r2SCAN meta-GGA predicts that PdNi2Nb (Pmmn) has an unscreened free-electron (Drude) plasma energy of 3.57 eV, a smallest principal value of unscreened ħω_p of 2.85 eV, an energy of the lowest plasmon mode of 10.11 eV, a fraction of incident sunlight absorbed by an opaque specimen of 40 %, a visible light transmittance of a 10 nm film of 12 % and a width of the energy range where the principal components of Re ε differ in sign of 0.00 eV.
r2SCAN meta-GGA predicts that Ga3PtNi4 (Pmma) has an unscreened free-electron (Drude) plasma energy of 4.14 eV, a smallest principal value of unscreened ħω_p of 3.74 eV, an energy of the lowest plasmon mode of 15.74 eV, a localized surface plasmon resonance quality factor −ε1/ε2 at 633 nm of 0.41, a fraction of incident sunlight absorbed by an opaque specimen of 38 % and a visible light transmittance of a 10 nm film of 29 %.
r2SCAN meta-GGA gives PdRhScSb (F-43m) an unscreened free-electron (Drude) plasma energy of 4.13 eV, an energy of the lowest plasmon mode of 14.16 eV, a fraction of incident sunlight absorbed by an opaque specimen of 51 %, a visible light transmittance of a 10 nm film of 35 % and an average interband dielectric loss factor ε″ over the 800–2500 nm band of 18.
r²SCAN+rVV10 predicts that CuBa2Te2F2 (P-4m2) has an unscreened free-electron (Drude) plasma energy of 2.13 eV, a smallest principal value of unscreened ħω_p of 0.44 eV, an energy of the lowest plasmon mode of 1.06 eV, a transparency window width above the plasmon energy of 0.30 eV, a fraction of incident sunlight absorbed by an opaque specimen of 78 % and a visible light transmittance of a 10 nm film of 82 %.
r2SCAN meta-GGA predicts that SnZn2AuSr (Imm2) has an unscreened free-electron (Drude) plasma energy of 5.52 eV, a smallest principal value of unscreened ħω_p of 5.08 eV, an energy of the lowest plasmon mode of 11.63 eV, a localized surface plasmon resonance quality factor −ε1/ε2 at 633 nm of 0.51, a fraction of incident sunlight absorbed by an opaque specimen of 36 % and a visible light transmittance of a 10 nm film of 27 %.
r2SCAN meta-GGA gives AlMgF6 (Fm-3m) an unscreened free-electron (Drude) plasma energy of 1.60 eV, an energy of the lowest plasmon mode of 1.51 eV, a transparency window width above the plasmon energy of 15.32 eV and an average interband dielectric loss factor ε″ over the 800–2500 nm band of 0.94.
r2SCAN meta-GGA predicts that Li9Ge4 (Cmcm) has an unscreened free-electron (Drude) plasma energy of 3.82 eV, a smallest principal value of unscreened ħω_p of 3.31 eV, an energy of the lowest plasmon mode of 13.42 eV, a fraction of incident sunlight absorbed by an opaque specimen of 53 % and a width of the energy range where the principal components of Re ε differ in sign of 0.00 eV.
r2SCAN meta-GGA gives Ga3ZnBa (I-4m2) an unscreened free-electron (Drude) plasma energy of 4.87 eV, a smallest principal value of unscreened ħω_p of 4.24 eV, an energy of the lowest plasmon mode of 11.94 eV, a fraction of incident sunlight absorbed by an opaque specimen of 41 %, a visible light transmittance of a 10 nm film of 17 % and a width of the energy range where the principal components of Re ε differ in sign of 0.00 eV.
r2SCAN meta-GGA predicts that RhCoTiSc (P4mm) has an unscreened free-electron (Drude) plasma energy of 3.44 eV, a smallest principal value of unscreened ħω_p of 3.35 eV, an energy of the lowest plasmon mode of 13.20 eV, a fraction of incident sunlight absorbed by an opaque specimen of 47 %, a visible light transmittance of a 10 nm film of 26 % and a width of the energy range where the principal components of Re ε differ in sign of 0.00 eV.
r2SCAN meta-GGA gives Ti4C2ON (P2/m) an unscreened free-electron (Drude) plasma energy of 5.31 eV, a smallest principal value of unscreened ħω_p of 4.31 eV, an energy of the lowest plasmon mode of 12.01 eV, a localized surface plasmon resonance quality factor −ε1/ε2 at 633 nm of 0.29, a fraction of incident sunlight absorbed by an opaque specimen of 44 % and a visible light transmittance of a 10 nm film of 52 %.
r2SCAN meta-GGA gives Nb5Ba2O9 (P4/mmm) an unscreened free-electron (Drude) plasma energy of 3.08 eV, a smallest principal value of unscreened ħω_p of 1.25 eV, an energy of the lowest plasmon mode of 13.37 eV, an interband absorption onset energy of 0.57 eV, a fraction of incident sunlight absorbed by an opaque specimen of 62 % and a visible light transmittance of a 10 nm film of 51 %.
r2SCAN meta-GGA gives VRu2Rh (P4/mmm) an unscreened free-electron (Drude) plasma energy of 7.11 eV, an energy of the lowest plasmon mode of 9.88 eV, a localized surface plasmon resonance quality factor −ε1/ε2 at 633 nm of 0.12, a fraction of incident sunlight absorbed by an opaque specimen of 26 %, a visible light transmittance of a 10 nm film of 6 % and a width of the energy range where the principal components of Re ε differ in sign of 0.00 eV.
r2SCAN meta-GGA gives ZnCu8Y3 (R3m) an unscreened free-electron (Drude) plasma energy of 3.33 eV, a smallest principal value of unscreened ħω_p of 3.23 eV, an energy of the lowest plasmon mode of 12.56 eV, a localized surface plasmon resonance quality factor −ε1/ε2 at 633 nm of 0.29, a fraction of incident sunlight absorbed by an opaque specimen of 36 % and a visible light transmittance of a 10 nm film of 29 %.
r2SCAN meta-GGA predicts that Ir3Ba2 (Cmce) has an unscreened free-electron (Drude) plasma energy of 3.64 eV, a smallest principal value of unscreened ħω_p of 0.57 eV, an energy of the lowest plasmon mode of 10.61 eV, a fraction of incident sunlight absorbed by an opaque specimen of 45 % and a width of the energy range where the principal components of Re ε differ in sign of 0.11 eV.
r2SCAN meta-GGA predicts that Au2SrBa2 (P4/mbm) has an unscreened free-electron (Drude) plasma energy of 2.41 eV, a smallest principal value of unscreened ħω_p of 2.34 eV, an energy of the lowest plasmon mode of 3.17 eV, a transparency window width above the plasmon energy of 0.00 eV, a localized surface plasmon resonance quality factor −ε1/ε2 at 633 nm of 0.90 and a fraction of incident sunlight absorbed by an opaque specimen of 37 %.
r2SCAN meta-GGA gives Hf2PN (P63/mmc) an unscreened free-electron (Drude) plasma energy of 3.12 eV, a smallest principal value of unscreened ħω_p of 2.60 eV, an energy of the lowest plasmon mode of 20.68 eV, a fraction of incident sunlight absorbed by an opaque specimen of 42 %, a visible light transmittance of a 10 nm film of 24 % and a width of the energy range where the principal components of Re ε differ in sign of 0.00 eV.
r2SCAN meta-GGA predicts that Ga2Zn3Ca (C2/m) has an unscreened free-electron (Drude) plasma energy of 4.74 eV, a smallest principal value of unscreened ħω_p of 3.29 eV, an energy of the lowest plasmon mode of 12.66 eV, a localized surface plasmon resonance quality factor −ε1/ε2 at 633 nm of 0.11, a fraction of incident sunlight absorbed by an opaque specimen of 36 % and a visible light transmittance of a 10 nm film of 18 %.
r2SCAN meta-GGA predicts that GaCuMg (P-62m) has an unscreened free-electron (Drude) plasma energy of 6.21 eV, a smallest principal value of unscreened ħω_p of 5.77 eV, an energy of the lowest plasmon mode of 13.65 eV, a localized surface plasmon resonance quality factor −ε1/ε2 at 633 nm of 0.41, a fraction of incident sunlight absorbed by an opaque specimen of 26 % and a visible light transmittance of a 10 nm film of 17 %.
r2SCAN meta-GGA predicts that Zn3NiLa4 (P4/mmm) has an unscreened free-electron (Drude) plasma energy of 3.93 eV, a smallest principal value of unscreened ħω_p of 3.08 eV, an energy of the lowest plasmon mode of 11.83 eV, a localized surface plasmon resonance quality factor −ε1/ε2 at 633 nm of 0.15, a fraction of incident sunlight absorbed by an opaque specimen of 38 % and a visible light transmittance of a 10 nm film of 21 %.
r2SCAN meta-GGA predicts that Al2MnY (Cmcm) has an unscreened free-electron (Drude) plasma energy of 3.63 eV, a smallest principal value of unscreened ħω_p of 3.29 eV, an energy of the lowest plasmon mode of 14.44 eV, a localized surface plasmon resonance quality factor −ε1/ε2 at 633 nm of 0.06, a fraction of incident sunlight absorbed by an opaque specimen of 45 % and a visible light transmittance of a 10 nm film of 23 %.
r2SCAN meta-GGA predicts that Pt3Rh3Ti2 (Pmmm) has an unscreened free-electron (Drude) plasma energy of 4.92 eV, a smallest principal value of unscreened ħω_p of 4.54 eV, an energy of the lowest plasmon mode of 21.57 eV, a fraction of incident sunlight absorbed by an opaque specimen of 37 %, a visible light transmittance of a 10 nm film of 8 % and a width of the energy range where the principal components of Re ε differ in sign of 0.00 eV.
r2SCAN meta-GGA gives InPd3La2Ge4 (P-4m2) an unscreened free-electron (Drude) plasma energy of 4.19 eV, a smallest principal value of unscreened ħω_p of 2.44 eV, an energy of the lowest plasmon mode of 13.44 eV, a fraction of incident sunlight absorbed by an opaque specimen of 45 %, a visible light transmittance of a 10 nm film of 24 % and a width of the energy range where the principal components of Re ε differ in sign of 0.00 eV.
r2SCAN meta-GGA gives Pd3Ba2P3 (Immm) an unscreened free-electron (Drude) plasma energy of 3.15 eV, a smallest principal value of unscreened ħω_p of 2.37 eV, an energy of the lowest plasmon mode of 12.70 eV, a fraction of incident sunlight absorbed by an opaque specimen of 57 %, a visible light transmittance of a 10 nm film of 44 % and a width of the energy range where the principal components of Re ε differ in sign of 0.00 eV.
r2SCAN meta-GGA predicts that MgHf2Pd2 (P4/mbm) has an unscreened free-electron (Drude) plasma energy of 3.48 eV, a smallest principal value of unscreened ħω_p of 2.91 eV, an energy of the lowest plasmon mode of 13.63 eV, a localized surface plasmon resonance quality factor −ε1/ε2 at 633 nm of 0.02, a fraction of incident sunlight absorbed by an opaque specimen of 41 % and a visible light transmittance of a 10 nm film of 26 %.
r2SCAN meta-GGA predicts that Au2Ag3La2 (C2/m) has an unscreened free-electron (Drude) plasma energy of 3.53 eV, a smallest principal value of unscreened ħω_p of 2.71 eV, an energy of the lowest plasmon mode of 9.79 eV, a localized surface plasmon resonance quality factor −ε1/ε2 at 633 nm of 0.32, a fraction of incident sunlight absorbed by an opaque specimen of 42 % and a visible light transmittance of a 10 nm film of 33 %.
r2SCAN meta-GGA gives Zn2Pd4MgLa (R-3m) an unscreened free-electron (Drude) plasma energy of 4.80 eV, a smallest principal value of unscreened ħω_p of 4.48 eV, a localized surface plasmon resonance quality factor −ε1/ε2 at 633 nm of 0.93, a fraction of incident sunlight absorbed by an opaque specimen of 32 %, a visible light transmittance of a 10 nm film of 37 % and a width of the energy range where the principal components of Re ε differ in sign of 0.00 eV.
r2SCAN meta-GGA gives La3CuN (Pnma) an unscreened free-electron (Drude) plasma energy of 2.36 eV, a smallest principal value of unscreened ħω_p of 2.02 eV, an energy of the lowest plasmon mode of 11.37 eV, a localized surface plasmon resonance quality factor −ε1/ε2 at 633 nm of 0.42, a fraction of incident sunlight absorbed by an opaque specimen of 44 % and a visible light transmittance of a 10 nm film of 37 %.
r2SCAN meta-GGA gives Al3GaPt4Y2 (P-4m2) an unscreened free-electron (Drude) plasma energy of 4.09 eV, a smallest principal value of unscreened ħω_p of 2.63 eV, an energy of the lowest plasmon mode of 15.85 eV, a localized surface plasmon resonance quality factor −ε1/ε2 at 633 nm of 0.53, a fraction of incident sunlight absorbed by an opaque specimen of 37 % and a visible light transmittance of a 10 nm film of 36 %.
r2SCAN meta-GGA gives PtTa2C (R-3m) an unscreened free-electron (Drude) plasma energy of 5.37 eV, a smallest principal value of unscreened ħω_p of 3.16 eV, an energy of the lowest plasmon mode of 18.71 eV, a fraction of incident sunlight absorbed by an opaque specimen of 41 %, a visible light transmittance of a 10 nm film of 25 % and a width of the energy range where the principal components of Re ε differ in sign of 0.00 eV.
r2SCAN meta-GGA gives Co2AsTe (P-6m2) an unscreened free-electron (Drude) plasma energy of 4.33 eV, a smallest principal value of unscreened ħω_p of 4.19 eV, an energy of the lowest plasmon mode of 19.87 eV, a localized surface plasmon resonance quality factor −ε1/ε2 at 633 nm of 0.32, a fraction of incident sunlight absorbed by an opaque specimen of 39 % and a visible light transmittance of a 10 nm film of 30 %.
r2SCAN meta-GGA predicts that Cr2GeS4 (Fd-3m) has an unscreened free-electron (Drude) plasma energy of 1.93 eV, an energy of the lowest plasmon mode of 20.69 eV, a fraction of incident sunlight absorbed by an opaque specimen of 67 %, a visible light transmittance of a 10 nm film of 49 % and an average interband dielectric loss factor ε″ over the 800–2500 nm band of 9.0.
r2SCAN meta-GGA gives Al3Ta3Ti2 (Pmmm) an unscreened free-electron (Drude) plasma energy of 3.49 eV, a smallest principal value of unscreened ħω_p of 3.32 eV, an energy of the lowest plasmon mode of 18.47 eV, a localized surface plasmon resonance quality factor −ε1/ε2 at 633 nm of 0.12, a fraction of incident sunlight absorbed by an opaque specimen of 40 % and a visible light transmittance of a 10 nm film of 23 %.